Calculated properties

## monoclinic C5H12CdCl3N (Cc, #9)
r²SCAN+rVV10 and r²SCAN results
band center of the strongest IR absorption: 3308 cm^-1
infrared intensity IIR of the strongest IR-active phonon: 955 km/mol
ΣI_IR: 3487 km/mol
wavenumber of the highest-lying longitudinal polar phonon: 3355 cm^-1

## La2CuGaSe5 (Cmc21), F on Se's site, site 4a at 0 0.31 0.34
hybrid DFT (HSE06) results
remark: further charges may be stable
transition level (-1/+1) above Ev: 1.37 eV
transition level (-1/+1) below Ec: 0.04 eV

## triclinic La2Cu2P3 (P-1, #2), neutral La vacancy (V_La) (10-fold site), calculated in a cell of 28 atoms
hybrid DFT (HSE06) results
electronic DOS in a window of about ±0.4 eV centered on the Fermi energy: 0.340 states/eV per atom

## monoclinic MoRh6Ir2 (C2/m, #12)
DFT (r2SCAN) results
spectral width of the indefinite-permittivity range: 0.00 eV
average interband ε₂ between 800 and 2500 nm: 111

## monoclinic Sc4GeAsS2 (P2/m, #10)
DFT (r2SCAN) results
ε2^inter(0.5 eV): 3.3
ε2^inter(0.75 eV): 4.6
ε2^inter(1 eV): 6.4
ε2^inter(1.25 eV): 8.2
ε2^inter(1.5 eV): 9.7
ε2^inter(2 eV): 12

## cubic tungsten trisulfide (WS3) (Pm-3m, #221)
DFT (LDA) results
formation energy: -0.13 eV per atom

## orthorhombic IrMoO4 (Cmmm, #65)
r²SCAN+U results
formation energy: -1.54 eV per atom

## triclinic Nb2Mo4O17 (P-1, #2)
DFT (r2SCAN) results
static relative permittivity: 30.0

## triclinic LaMo6Se4S4 (101) (P1, #1), top layer S, then Se and Mo
DFT (r2SCAN) results
WF: 5.13 eV

## monoclinic Rb2CeSm2Se6 (C2/m, #12)
r²SCAN+rVV10 results
remark: 4f levels left out
energy above the convex hull: 39 meV/atom
D_calc: 4.85 g/cc

## rhombohedral La3YNi8 (R3m, #160)
DFT (r2SCAN) results
11 component of the elastic stiffness tensor in Voigt notation: 165 GPa
12 component of the elastic stiffness tensor in Voigt notation: 90.6 GPa
13 component of the elastic stiffness tensor in Voigt notation: 87.3 GPa
33 component of the elastic stiffness tensor in Voigt notation: 166 GPa
44 component of the elastic stiffness tensor in Voigt notation: 32.4 GPa
14 component of the elastic stiffness tensor in Voigt notation: -5.2 GPa

## Zr5TiIn3 (P63/mcm)
DFT (r2SCAN) results
Vzz(Ti): -1.31 ×10²¹ V/m²
titanium electric field gradient (EFG) asymmetry parameter: 0.01
Ti quadrupolar coupling magnitude: 7.81 MHz
highest ν_NQR(Ti): 1.67 MHz
Vzz(In): -5.19 ×10²¹ V/m²
indium electric field gradient (EFG) asymmetry parameter: 0.12

## orthorhombic CsSmSiS4 (P212121, #19)
r²SCAN+rVV10 shifted to the HSE06 gap results
remark: 4f levels left out
direct optical absorption onset E_onset at 1 μm⁻¹: 4.04 eV
theoretical absorption edge offset above Eg: 0.22 eV
direct optical absorption onset E_onset at 10 μm⁻¹: 4.43 eV
direct-transition absorption coefficient α(589 nm): 0.00 per μm
ideal solar cell efficiency η (thickness L = 0.5 μm, direct absorption): 0.1 %

## Gd2Co2Si3Ge3 (C2)
HISS results
electronic DOS in a window of about ±0.4 eV centered on the Fermi energy: 0.222 states/eV per atom
near-EF spin polarization: 1.33 %
maximum site-projected spin moment: 7.081 μ_B
formation energy referenced to the I4mm phases of GdCoSi3 and GdCoGe3: 23.65 meV/atom

## hexagonal Mn6ZnGe6 (P6/mmm, #191)
DFT (r2SCAN) results
occupation n_3d per Mn atom: 5.9
occupied Mn 3d band centre relative to EF: -2.41 eV
occupation n_3d per Zn atom: 10
occupied Zn 3d band centre relative to EF: -7.79 eV
occupation n_4s per Ge atom: 1.5
occupied Ge 4s band centre relative to EF: -9.07 eV

## tetragonal zinc oxide (ZnO) (I4/m, #87), (100) surface, 8.2-Å-thick slab
DFT (LDA) results
conduction band minimum below the vacuum level: 4.57 eV
lab value: ZnO (P63mc): surface electron affinity 4.2 eV (approximate value)